Simulation summary

Y6Au5Zn (#65)
functional: DFT (r2SCAN)
wavelength of the reflectance dip: 390 nm
dip reflectivity R_dip: 32 %

(101) BaMnSb2 surface (#139), terminated by Sb over Sb and Mn
functional: r2SCAN+rVV10
electron work function: 4.46 eV